Bi$_4$CuNb$_6$Te$_{10}$ in I$\bar{4}$3m was studied in r²SCAN+rVV10, where its conventional cell volume (42 atoms) equals 1002 Å³. Within LDA, Ba$_2$Mg$_2$PbGe in Imma is found to have a cell volume of 710.3 Å³ and a number of formula units Z of 4. K$_2$Na$_3$B$_3$ in P6/mmm was studied in r²SCAN, where its volume of the unit cell equals 487.8 Å³, its number of atoms in the cell equals 16 and its volume per atom equals 30.49 Å³. Hf3ZrP4 in P3m1 was studied in BEEF-vdW, where its cell volume equals 145.5 Å³ and its number of atoms in the cell equals 8. Within LDA, Cr$_2$SSe in P4mm is found to have a unit cell volume of 66.83 Å³ and a number of atoms in the cell of 4. Within GGA-PBEsol, PtCuZn$_4$ in C2/m is found to have a cell volume (12 atoms) of 160.6 Å³. HfTiSi in P-62m was studied in LDA, where its volume of the conventional unit cell equals 147.6 Å³ and its number of formula units Z equals 3. Within GGA-PBEsol, La$_2$Pt$_2$O$_3$N in Fmmm is found to have a volume of the unit cell (Z = 4) of 454.0 Å³. Within PBE+D3(BJ), Mg$_2$H$_2$GeO$_5$ in Imm2 is found to have a volume of the unit cell of 501.6 Å³, a number of atoms in the cell of 40 and a volume per atom of 12.54 Å³. cadmium germanium arsenide (CdGeAs$_2$) in Cm was studied in GGA-PBEsol, where its volume of the unit cell (Z = 2) equals 204.8 Å³. ZnGaF$_5$ in Immm was studied in GGA-PBEsol, where its volume of the unit cell (14 atoms) equals 179.4 Å³ and its volume per atom equals 12.81 Å³. Within PBE+U, V$_4$Sb$_2$O$_9$ in Pbam is found to have a cell volume V of 426.0 Å³, a number of atoms in the cell of 30 and a volume per atom of 14.20 Å³. ZnPt3O6 in Cmmm was studied in r²SCAN, where its conventional cell volume equals 224.2 Å³, its number of atoms in the cell equals 20 and its volume per atom equals 11.21 Å³. Within r²SCAN, dicalcium nitride (Ca$_2$N) in R$\bar{3}$m is found to have a unit cell volume (hexagonal axes, Z = 3) of 215.7 Å³. KPtAs in P6$_3$/mmc was studied in r²SCAN, where its cell volume V equals 155.9 Å³ and its number of formula units Z equals 2. CuNi$_2$Sn in Fm$\bar{3}$m was studied in GGA-PBE, where its volume of the unit cell (16 atoms) equals 215.0 Å³ and its volume per atom equals 13.44 Å³. Within r²SCAN+D3(BJ), C14H4Te12 in P-1 is found to have a cell volume (30 atoms) of 626.0 Å³. Within revPBE, Sr3VO4 in Pm-3m is found to have a unit-cell volume of 129.9 Å³, a number of formula units Z of 1 and a volume per atom of 16.24 Å³. Zr2SeS2 in Cc was studied in r²SCAN, where its cell volume equals 422.6 Å³, its number of formula units Z equals 4 and its volume per atom equals 21.13 Å³. Within HSE, Zr$_2$Co$_3$Al in R$\bar{3}$m is found to have a conventional cell volume (hexagonal axes) of 253.8 Å³ and a number of atoms in the cell of 18. Sb$_2$WS$_6$ in Aea2 was studied in PET-OMAD-S (machine-learned potential), where its volume of the unit cell (Z = 4) equals 826.0 Å³. CsBaAsP$_6$ in P1 was studied in r²SCAN+rVV10, where its cell volume (Z = 2) equals 554.4 Å³. Within r²SCAN, magnesia (MgO) in Fm$\bar{3}$m is found to have a unit cell volume of 74.32 Å³ and a number of atoms in the cell of 8. Within rigid-ion Morse (force field), CaZrSiGeO$_7$ in P1 is found to have a conventional cell volume of 144.4 Å³ and a number of atoms in the cell of 11. Within r²SCAN+U, La2MnSnO6 in R-3 is found to have a unit-cell volume (hexagonal axes, 30 atoms) of 405.0 Å³. CaGa$_2$Sb in P4/mmm was studied in GGA-PBEsol, where its volume of the conventional unit cell (4 atoms) equals 88.69 Å³ and its volume per atom equals 22.17 Å³. Within WC, α-cristobalite-like CO2 in P41212 is found to have a volume of the unit cell of 90.47 Å³ and a number of formula units Z of 4. Within r²SCAN, CaYAgGa in F$\bar{4}$3m is found to have a unit cell volume of 380.1 Å³, a number of formula units Z of 4 and a volume per atom of 23.75 Å³. Within PET-OMat-S (machine-learned potential), AgPt$_3$Au$_4$Al$_8$ in P1 is found to have a cell volume (Z = 1) of 272.4 Å³. Ca$_2$CuAl$_7$ in P4mm was studied in r²SCAN+SOC, where its cell volume equals 197.9 Å³ and its number of atoms in the cell equals 10. Within GGA-PBE, Ge$_3$ZrSn$_2$O$_9$ in P$\bar{3}$m1 is found to have a unit cell volume of 213.6 Å³, a number of atoms in the cell of 15 and a volume per atom of 14.24 Å³. BaSc$_2$S$_2$Se$_2$ in Cccm was studied in r²SCAN, where its unit cell volume (Z = 4) equals 852.0 Å³.